Simulation summary

TiFe₄Ni₁₅ (P4/mmm) by r²SCAN -> N(EF) 0.59 per eV per atom
W₂CrMn₅B₂ (P4/mbm) by r²SCAN -> N(EF) 0.57 per eV per atom
Pd₅SnBi (P4/mmm) by r²SCAN -> N(EF) 0.40 per eV per atom
Ca4La2Sb3O2 (I4/mmm) by r²SCAN+rVV10 -> N(EF) 0.27 per eV per atom
WNiPt₆ (I4/mmm) by r²SCAN -> N(EF) 0.67 per eV per atom
Sr₃In₁₁ (Immm) by r²SCAN -> N(EF) 0.38 per eV per atom
BaCuZn₄ (C2/m) by r²SCAN -> N(EF) 0.45 per eV per atom
Sr2Co2Si2C (C2/m) by r²SCAN -> N(EF) 0.46 per eV per atom
CaRh₅As₂ (Immm) by r²SCAN -> N(EF) 0.57 per eV per atom
Ti5Sn4 (P63/mcm) by r²SCAN -> N(EF) 0.47 per eV per atom
SrLa₂Ga₆ (P6/mmm) by r²SCAN -> N(EF) 0.47 per eV per atom
BeZrTe (Cmmm) by r²SCAN+rVV10 -> N(EF) 0.26 per eV per atom
V₄W₅Cr (P4/mmm) by r²SCAN -> N(EF) 0.58 per eV per atom
ScNi₆Ge₆ (P6/mmm) by r²SCAN -> N(EF) 0.30 per eV per atom
CrIr (Cmmm) by r²SCAN -> N(EF) 0.57 per eV per atom
SrPd2P2 (P4/mmm) by r²SCAN -> N(EF) 0.33 per eV per atom
Fe₂Rh₃Pt₄ (C2/m) by r²SCAN -> N(EF) 0.89 per eV per atom
Pt₉CuSn₂ (P4/mmm) by r²SCAN -> N(EF) 0.78 per eV per atom
Sc₂Rh₂Zn₁₅ (R-3m) by r²SCAN -> N(EF) 0.25 per eV per atom
Y₃Cu₄Ge₂Si₂ (Immm) by r²SCAN -> N(EF) 0.18 per eV per atom
Mg₃PdIn₃ (P6₃/mmc) by r²SCAN -> N(EF) 0.31 per eV per atom
CaBe2Ge2-type YIr₂Si₂ by r²SCAN -> N(EF) 0.44 per eV per atom
Ca₂Ag₅Zn₂Al (P4/mbm) by r²SCAN -> N(EF) 0.37 per eV per atom
Ta3Au (P4/mmm) by r²SCAN -> N(EF) 0.83 per eV per atom
Sc₂Sn (Pnma) by r²SCAN -> N(EF) 0.71 per eV per atom
Ti₄Fe₂In₅ (P2/m) by r²SCAN -> N(EF) 0.51 per eV per atom
Ca2Ir2In3Ge (Cm) by r²SCAN -> N(EF) 0.46 per eV per atom
zinc germanium arsenide (P-4m2) by r²SCAN -> N(EF) 0.024 per eV per atom
Hf2GeAs (P4/mmm) by r²SCAN -> N(EF) 0.35 per eV per atom
Sc₂Pd₄GaSn (R-3m) by r²SCAN -> N(EF) 0.46 per eV per atom
V4Mo2Ru3 (P-3m1) by r²SCAN -> N(EF) 1.00 per eV per atom
Ta₅VMo₆ (Immm) by r²SCAN -> N(EF) 0.61 per eV per atom